First-principles data

DSH run on SrCa2O3 (space group P-3m1) finished: theoretical E_gap = 6.68 eV
r2SCAN+rVV10 run on La1 S3 Y1 (space group Pnma, orthorhombic), temperature: 300 K finished: κL along a = 1.5 W/m·K, phonon thermal conductivity along b = 1.2 W/m·K, c-axis lattice thermal conductivity = 1.2 W/m·K